crystal & symmetry & method & MLIP-relaxed volume [Å³ per atom] & formation energy from a machine learning potential at its own optimized geometries [eV per atom] & energy relative to competing phases from a machine-learning potential at its own optimized geometries [meV atom⁻¹] \\
\hline
Nb9Se8 & P21/m, No. 11 & the learned potential PET-MAD, at its own relaxed structure and not DFT's & 19.08 & -0.711 & 153 \\